K3TlCl4 (potassium thallium chloride) (I4/mmm)
functional: HSE
computed least direct gap: 4.43 eV
computed band gap with spin-orbit coupling: 3.80 eV
computed least direct gap with spin-orbit coupling: 3.80 eV

ordered Rb1.5Na0.5AgSb (Pm)
functional: r2SCAN+rVV10 shifted to the HSE06 gap
refractive index at long wavelengths: 2.71
electronic permittivity: 7.36
refractive index at 589 nm: 3.72
birefringence at long wavelengths: 0.449
birefringence at 589 nm: 1.226
onset of direct absorption at 1 per μm: 1.91 eV

Cd (0001) on top of VB (111) (CrB structure)
functional: r2SCAN+rVV10
work of separation: 1.93 J/m²
work of adhesion (at most twice the metal's surface energy): 0.92 J/m²
contact angle: 0 degrees
spacing: 2.17 Å

NaMgScTeSe2 (R3m)
functional: HSE
computed band gap: 1.74 eV